Computed values

With r²SCAN with HSE06's shift, we obtain for Te0.72Ge0.28 glass (remark: a learned potential made the glass) a refractive index at 1550 nm of 4.668.
With r²SCAN with HSE06's shift, we obtain for Ge0.34Sb0.34Te0.32 glass (remark: a learned potential made the glass) a refractive index at 1550 nm of 5.350.
With r²SCAN with HSE06's shift, we obtain for amorphous In14Sn8Se78 (remark: a learned potential made the glass) a refractive index at 1550 nm of 2.921.
Calculations on S0.75Ge0.19Se0.06 glass with r²SCAN with HSE06's shift (remark: a learned potential made the glass) yield a refractive index at 1550 nm of 2.081.
With r²SCAN with HSE06's shift, we obtain for Te0.37Se0.35Ge0.28 glass (remark: a learned potential made the glass) a refractive index at 1550 nm of 3.315.
Calculations on Te0.37Sb0.35Se0.28 glass with r²SCAN with HSE06's shift (remark: a learned potential made the glass) yield a refractive index at 1550 nm of 4.475.